{"formula": "LaCo3Pd2", "sg": "Cmmm", "case": "-2% uniaxial strain along [010]", "xc": "PBEsol+DMFT", "largest lasting moment of a d shell in the paramagnet [μB]": 1.229, "largest instantaneous moment of a d shell [μB]": 1.729, "mass enhancement of the quasiparticles": 3.466}